First-principles data

crystal	symmetry	system	theory	remark	result
F6MnPa	R-3, no. 148	-	HSE	-	maximum absolute local magnetic moment on Mn (atomic-sphere integration) 4.28 μB; maximum absolute local magnetic moment on Pa (atomic-sphere integration) 0.81 μB
BiGaO3	R3c, no. 161	-	r²SCAN	-	absolute value of the nuclear quadrupole coupling constant of gallium 11.8 MHz; highest Ga NQR frequency 5.88 MHz; EFG Vzz (O) -4.56 ×10²¹ V/m²; EFG asymmetry parameter η at the O site 0.70; absolute value of the nuclear quadrupole coupling constant of oxygen 2.82 MHz; highest O NQR frequency 0.784 MHz
Al4Ga2PtY	P4/mmm, no. 123	-	r²SCAN	-	mean ε2 over 800–2500 nm (interband only, no Drude term) 34
RaCaAs2	P-6m2	-	r2SCAN+rVV10	-	reflectance at 450 nm 28 %; reflectance at 550 nm 29 %; reflectance at 633 nm 28 %; reflectance at 650 nm 29 %
β1-F6K2Th	-	-	r²SCAN	-	averaged K self-IFC 49 N/m; averaged Th self-IFC 367 N/m; averaged F self-IFC 85 N/m
C10H17N3O6	P-1, no. 2	-	r2SCAN+rVV10	-	a-axis hole mass mh,a 1.7 m0
MgO6Ru2	P-31m, no. 162	at 300 K	r²SCAN	-	cubic anharmonic force as a percentage of the harmonic force at classical thermal displacements 17; four-phonon percentage of the total scattering rate of heat-carrying phonons 4; percentage of κ_lat carried by phonon coherences 6
C12H8CuI2N2O4	P21/c, no. 14	-	r2SCAN+rVV10	-	elastic stiffness constant C44 30.2 GPa; elastic stiffness constant C55 12.2 GPa; elastic stiffness constant C66 10.1 GPa; elastic stiffness constant C15 3.9 GPa; elastic stiffness constant C25 -17.1 GPa; elastic stiffness constant C35 -6.0 GPa
Au5BiO5	C2/m, no. 12	-	GGA-PBEsol	-	V/N 15.5 Å^3/atom
Ta3W4B2	Cmmm	(081) surface	r²SCAN	-	surface formation energy 3.47 J m⁻²
S7SeSn3Ta	P3m1, no. 156	-	optB86b-vdW	-	density of electronic states g(E) within roughly 0.4 eV on either side of the Fermi level 0.208 states/eV per atom
CrI6MnTl	P312, no. 149	-	r2SCAN+U+rVV10	-	net magnetization 0.27 T
Sc4ZnAl3	R-3m	-	r²SCAN	-	electronic density of states at the Fermi level N(EF) 0.43 per eV per atom
B3BaLiS6	Cc, no. 9	-	r2SCAN+rVV10	-	bulk modulus 26 GPa
Al14Ca11O32	C2, no. 5	N substitutional on O (N_O), site 4c at 0.15 0.55 0.44	r2SCAN with HSE06 band edges	-	number of unpaired electrons (q = +1) 2; number of unpaired electrons (q = 0) 1; number of unpaired electrons (q = -1) 0.00
AsBaCdF (102) surface	P4/nmm, no. 129	-	HSE06, as a correction to r2SCAN+rVV10	-	surface ionisation energy calculated with HSE06 3.80 eV; E_vac − E_CBM (HSE06, most stable face) 2.15 eV
K2InPuF8	I-4m2	-	r²SCAN	-	abs(m_spin) on Pu (SOC) 4.29 μB; total ms (with SOC) 4.85 μB per formula unit
In3PtSc4	P4/mmm, no. 123	-	r²SCAN	-	ρλ along the worst axis 30.5 ×10⁻¹⁶ Ω m²
Ga7P4Sb3	R3m, no. 160	-	PET-OMAD-S (machine-learned potential)	-	single-crystal elastic constant C44 29.95 GPa; Poisson's ratio (Hill) 0.275; HV (empirical estimate) 5.069 GPa; isotropic aggregate VP 4.681 km s⁻¹; transverse elastic wave velocity in the polycrystal 2.607 km s⁻¹; ΘD (elastic) 301.9 K
MnSiN2	P63/mmc	-	PBEsol+DMFT	not the ground state	maximum PM-phase persistent d-shell moment 2.884 μB; highest instantaneous on-site magnetic moment of the d electrons 3.142 μB
Sc6SiSn2Te3	C2/m, no. 12	-	HSEsol+SOC	-	V/N 24.0 Å^3/atom
Nb2PdPt	I4/mmm, no. 139	-	PET-OMat-S (machine-learned potential)	-	single-crystal elastic constant C44 125.5 GPa; Poisson's ratio (Hill) 0.290
Ba5Bi3	P63/mcm	Cs substituting for Ba (14-fold site), 1 in 20	r²SCAN	-	energy of substitution 0.71 eV
CaGeZn (11-20) surface	P63/mmc, no. 194	8.5 Å film	HSE	doubtful: it includes the strain energy of another functional's geometry	surface formation energy 1.06 J m⁻²
CuGaSTe	Cc, no. 9	Si substitutional on Ga (Si_Ga)	r2SCAN with HSE06 band edges	-	PL band width W(300 K) for hole capture by the 0 state 0.39 eV
C14H8Cl2N2O	P-1, no. 2	-	r2SCAN+rVV10	-	calculated Eg 3.25 eV
Pd3Sc2Zn4	C2/m, no. 12	-	r²SCAN	-	hyperbolic bandwidth 0.00 eV; mean ε2 over 800–2500 nm (interband only, no Drude term) 33
CaCuFS	P4/nmm, no. 129	-	r²SCAN	-	electron DOS effective mass 0.40 m0; Nc at 300 K 6.2e+18 cm⁻³; energy separation between the two lowest conduction bands 0.77 eV; valence-band hole effective mass 1.5 m0; density of states effective mass of holes 5.0 m0; effective density of states at the valence band edge at 300 K 2.8e+20 cm⁻³
RhPt3Zn4	P4/mmm	+3% shear strain between [100] and [001]	r²SCAN	without LO-TO splitting	highest phonon wavenumber at q = 0 (without LO–TO splitting) 236 cm^-1
NbNi6Sn	P4/mmm, no. 123	-	r²SCAN	-	frequency of the lowest Γ-point optical mode (negative values denote imaginary frequencies) 122.8 cm^-1
ordered Sn0.125Ge0.875	P-43m, no. 215	-	r²SCAN	-	EFG Vzz (Sn) 0.00 ×10²¹ V/m²
K2GeAs2	Ibam	holes	r2SCAN+SOC	The undoped crystal's own electrons and holes change the coefficient by 10 μV/K or more up to 10¹⁸ per cm³ at 900 K, and the second set's often at heavier doping and lower temperature too. Those values hang on the gap, and on giving electrons and holes the same relaxation time. r2SCAN usually makes a gap too narrow. HSE06 gives these bands a gap of 1.58 eV	thermopower S with 1e+18 carriers/cm³ at 300 K 569 μV/K; thermopower S with 1e+19 carriers/cm³ at 300 K 372 μV/K; thermopower S with 1e+20 carriers/cm³ at 300 K 190 μV/K; thermopower S with 1e+21 carriers/cm³ at 300 K 66 μV/K